Calculated properties

HSE06 with spin-orbit coupling where it matters, over all directions run on Ba3Si2As4 [C2/c] finished: electron band mass = 0.41 m_0
r2SCAN meta-GGA run on SrCuAgAs2 [No. 129] (remark: elastically unstable) finished: density = 6.62 g cm⁻³